Calculated properties

TlSn2Br5 (space group I4/mcm), holes by HSE06 + SOC -> Seebeck coefficient α for a doping density of 1e+18/cm³ at room temperature 667 μV K⁻¹, Seebeck coefficient α for a doping density of 1e+19/cm³ at room temperature 469 μV K⁻¹, Seebeck coefficient α for a doping density of 1e+20/cm³ at room temperature 271 μV K⁻¹, Seebeck coefficient α for a doping density of 1e+21/cm³ at room temperature 86 μV K⁻¹
Sr3Ga2As4 (space group C2/c), holes by HSE06 + SOC -> Seebeck coefficient α for a doping density of 1e+18/cm³ at room temperature 354 μV K⁻¹, Seebeck coefficient α for a doping density of 1e+19/cm³ at room temperature 172 μV K⁻¹, Seebeck coefficient α for a doping density of 1e+20/cm³ at room temperature 56 μV K⁻¹
pertechnetyl fluoride (space group P2_1/c), holes by HSE06 + SOC (remark: The holes are so heavy that they may hop rather than move in bands, which the calculation assumes) -> Seebeck coefficient α for a doping density of 1e+18/cm³ at room temperature 749 μV K⁻¹, Seebeck coefficient α for a doping density of 1e+19/cm³ at room temperature 551 μV K⁻¹, Seebeck coefficient α for a doping density of 1e+20/cm³ at room temperature 354 μV K⁻¹, Seebeck coefficient α for a doping density of 1e+21/cm³ at room temperature 170 μV K⁻¹
In2AlP3 (space group I-4m2), electrons by HSE06 + SOC -> Seebeck coefficient α for a doping density of 1e+18/cm³ at room temperature -254 μV K⁻¹, Seebeck coefficient α for a doping density of 1e+19/cm³ at room temperature -114 μV K⁻¹, Seebeck coefficient α for a doping density of 1e+20/cm³ at room temperature -93 μV K⁻¹, Seebeck coefficient α for a doping density of 1e+21/cm³ at room temperature -42 μV K⁻¹
Ca3Al2Ge2 (space group Immm), holes by r2SCAN + SOC (remark: The undoped crystal's own electrons and holes change the coefficient by 10 μV/K or more up to 10²¹ per cm³ at 300 K, up to 10²¹ at 600 K and up to 10²¹ at 900 K, and the second set's often at heavier doping and lower temperature too. Those values, of which some even have their sign reversed, hang on the overlap, and on giving electrons and holes the same relaxation time. r2SCAN can close a real gap. HSE06 gives these bands no gap) -> Seebeck coefficient α for a doping density of 1e+18/cm³ at room temperature 0 μV K⁻¹, Seebeck coefficient α for a doping density of 1e+20/cm³ at room temperature -1 μV K⁻¹, Seebeck coefficient α for a doping density of 1e+21/cm³ at room temperature -4 μV K⁻¹
BeTe (space group F-43m), electrons by r2SCAN + SOC -> Seebeck coefficient α for a doping density of 1e+18/cm³ at room temperature -500 μV K⁻¹, Seebeck coefficient α for a doping density of 1e+19/cm³ at room temperature -304 μV K⁻¹, Seebeck coefficient α for a doping density of 1e+20/cm³ at room temperature -128 μV K⁻¹, Seebeck coefficient α for a doping density of 1e+21/cm³ at room temperature -36 μV K⁻¹
monoclinic CoSb2 (space group P21/c), electrons by HSE06 + SOC -> Seebeck coefficient α for a doping density of 1e+18/cm³ at room temperature 8 μV K⁻¹, Seebeck coefficient α for a doping density of 1e+19/cm³ at room temperature 7 μV K⁻¹, Seebeck coefficient α for a doping density of 1e+20/cm³ at room temperature -3 μV K⁻¹, Seebeck coefficient α for a doping density of 1e+21/cm³ at room temperature -46 μV K⁻¹